DFT results

| crystal | symmetry | measured | functional | theoretical band gap [eV] |
|---|---|---|---|---|
| AgGaP₂Se₆ | Pbca | band gap = 2.6 eV (α, orthorhombic) | r2SCAN+rVV10 | 1.89 |
| IrNi₄ | I4/m | - | PBEsol+DMFT | 0.00 |
| Y₂IrO₆ | P2₁/c | - | GW (G0W0@r2SCAN) | 1.54 |
| Sc₂FeZn₆ | C2/m | - | DFT-r2SCAN | 0.00 |